We ran r2SCAN + spin-orbit coupling on n-type carriers in BiSbO₃ (Pnnm) and found that its S (900 K, doping 1e+18 cm⁻³) is -680 uV/K, its S (900 K, doping 1e+19 cm⁻³) is -482 uV/K, its S (900 K, doping 1e+20 cm⁻³) is -286 uV/K and its S (900 K, doping 1e+21 cm⁻³) is -108 uV/K.

When Ga₂AlAs₃ (gallium aluminum arsenide) (P3m1) is calculated with HSE12s, the theoretical direct band gap is 1.787 eV.

We ran PET-OMAD-S (machine-learned potential) on In₂GaSb₂As (P3m1) and found that its V/N is 30 A^3/atom.

We ran r²SCAN on the Y-Cu-Zn compound Y₃CuZn₂ (Cmmm) and found that its λ at the reflectance dip is 400 nm and its reflectivity at the dip is 42 %.

We ran r²SCAN on Ti₆InGe (titanium indium germanide) (Amm2) and found that its Ti 3d projected DOS at the Fermi level (states/eV per Ti atom) is 0.95, its In 5s projected DOS at the Fermi level (states/eV per In atom) is 0.009, its In 5p projected DOS at the Fermi level (states/eV per In atom) is 0.32, its Ge 4s projected DOS at the Fermi level (states/eV per Ge atom) is 0.010 and its Ge 4p projected DOS at the Fermi level (states/eV per Ge atom) is 0.16.

When clinopyroxene MgGeO3 (C2/c) is calculated with r²SCAN, the splitting of the top two valence bands is 0.42 eV.

When the Cu-Au-Al compound Cu₂Au₅Al (Pbam) is calculated with r²SCAN, the elastic constant C11 is 219 GPa, the elastic constant C12 is 105 GPa, the elastic constant C13 is 136 GPa, the elastic constant C22 is 203 GPa, the elastic constant C23 is 140 GPa and the elastic constant C33 is 184 GPa.

We ran HSE on Ga₂RuBr₈ (gallium ruthenium bromide) (C2/m) and found that its theoretical band gap is 2.8 eV.

When LiBa4Y2Cu5O14 (Fmm2) is calculated with r²SCAN, the spin polarization P of the electric current is 2 %.

We ran HSE on the (100) surface of BaSr3Ti4O12 (I4mm) (ending in BaSr3O4 over Ti4O8, from the bulk band edges) and found that its E_vac − E_CBM is 0.9 eV.

When the Ta-Co compound Ta₂Co (I4/mcm) (biaxially strained by -1% in the (110) plane) is calculated with EAM (force field), the wavenumber of the lowest-lying optical phonon at the Brillouin zone centre (negative if imaginary) is 63.76 cm^-1.

When the 2D heterostructure MoₓW₁₋ₓSe₂ (x = 0.75)/MoSe₂ is calculated with r2SCAN+rVV10 with HSE06 band edges (remark: this method failed a lab check: barrier for holes), the valence band step from the top layer to the bottom layer is -0.102 eV.

When the Mg-Mo-Pd compound MgMoPd₆ (P4/mmm) is calculated with GGA-PBEsol (remark: without LO-TO splitting), the highest phonon wavenumber at q = 0 (without LO–TO splitting) is 262 cm^-1.

When the Cr-Mn-Ga compound Cr₂Mn₃Ga (P-3m1) is calculated with r²SCAN, the modulus of rigidity (G) is 67 GPa and the Young's modulus (Y) is 159 GPa.

When VRhGa2 (P4/mmm) is calculated with r²SCAN, the EFG tensor eigenvalue V_zz for V is 1.69 ×10²¹ V/m², the electric field gradient asymmetry η at the vanadium nucleus is 0.00, the V quadrupolar coupling constant C_Q (absolute value) is 2.12 MHz, the frequency of the uppermost V NQR line is 0.454 MHz, the EFG tensor eigenvalue V_zz for Rh is 3.12 ×10²¹ V/m² and the electric field gradient asymmetry η at the rhodium nucleus is 0.00.

We ran r²SCAN on LiLa2ScS5 (Cmc21) and found that its EFG tensor eigenvalue V_zz for Li is 0.195 ×10²¹ V/m², its electric field gradient asymmetry η at the lithium nucleus is 0.10, its Li quadrupolar coupling constant C_Q (absolute value) is 0.189 MHz, its frequency of the uppermost Li NQR line is 0.094 MHz, its EFG tensor eigenvalue V_zz for Sc is -3.15 ×10²¹ V/m² and its electric field gradient asymmetry η at the scandium nucleus is 0.44.

When the Sc-Ni-Rh-Pt compound ScNiRhPt (Pmmm) is calculated with r²SCAN, the modulus of rigidity (G) is 88.5 GPa, the Young's modulus (Y) is 230 GPa, the Poisson's ratio σ is 0.30, the D_calc is 11.5 g cm⁻³, the bulk modulus B is 189 GPa and the universal elastic anisotropy (A_U) is 0.60.

We ran GGA-PBEsol on MgY₂SiO₆ (R-3) and found that its conduction-band effective mass is 1.40 m₀.

When LaFeGe₂O₇ (P2₁/c) is calculated with r2SCAN+U, the hole effective mass along [010] is 9.4 m₀, the effective mass of holes at 5° to the c-axis is 24 m₀ and the hole effective mass at 5° from the normal to the bc plane is 36 m₀.

When SrCa3Ag6Al2 (R3m) is calculated with r²SCAN (remark: without LO-TO splitting), the highest phonon wavenumber at q = 0 (without LO–TO splitting) is 227 cm^-1.

We ran r²SCAN on MoFe4Ir15 (P4/mmm) and found that its E_f is -0.1 eV/atom.

When BaCa₂S₃ (barium calcium sulfide) (P-3m1) is calculated with r2SCAN+rVV10 and r2SCAN, the mean longitudinal optical phonon energy is 39 meV.

We ran r2SCAN+rVV10 on BiMgO2F (P4mm) (at 600 K) and found that its median heat-carrier speed in the least thermally conductive direction is 1.5 km s⁻¹ and its median relaxation time of heat-carrying phonons along the lowest-κ direction is 16 ps.

When AgSn(SO₄)₂ (R-3) is calculated with r²SCAN, the V/N is 13 A^3/atom.

When the Zn₂TeS (11-3) surface (Cm) (Zn₂TeS termination above Zn₂TeS) is calculated with r²SCAN, the averaged surface energy E_surf is 0.35 J/m^2 and the mean tensile surface stress averaged over in-plane directions is 0.3 N/m.

When P63/mmc Ta2AlC(0001) on P63/mmc MoS2(0001) is calculated with r2SCAN+rVV10 (remark: this method failed a lab check: work of separation), the work of separation W_sep is 2.36 J/m^2.

When K₂TlCl₃ (potassium thallium chloride) (Immm) (biaxially strained by +0.5% in the (100) plane) is calculated with DFT-LDA, the energy relative to the unstrained structure is 0.193 meV atom⁻¹ and the avg. in-plane stress (+ = tension) is 0.209 GPa.

When a N self-interstitial (Nᵢ) in beta-Si₃N₄ is calculated with r²SCAN, the interstitial nitrogen binding energy is -4.98 eV, the relaxation volume of one N interstitial is 11.4 Å^3 and the change in total magnetization of the cell upon insertion of one N atom is 1 μB.

We ran r²SCAN on the Hf-Ta-W compound HfTa₄W (C2/m) and found that its volume-normalised absorption cross-section of a small spherical particle in water over 400–700 nm is 16 μm²/μm³ and its volume-normalised absorption cross-section of a small spherical particle in water over 700–1350 nm is 4.6 μm²/μm³.

We ran r²SCAN on SrRhSb (strontium rhodium antimonide) (Pnma) and found that its EFG tensor eigenvalue V_zz for Sb is 7.00 ×10²¹ V/m², its electric field gradient asymmetry η at the antimony nucleus is 0.20, its Sb quadrupolar coupling constant C_Q (absolute value) is 91.9 MHz and its frequency of the uppermost Sb NQR line is 27.4 MHz.

We ran r2SCAN+U on KFePdF₆ (potassium iron palladium fluoride) (P312) and found that its ΔE_hull is 35 meV atom⁻¹ and its D_calc is 3.55 g cm⁻³.

When a (001)-oriented surface of Mn-Sn compound Mn₃Sn₂ (Pnma) is calculated with r²SCAN, the surface energy σ is 0.9 J/m^2.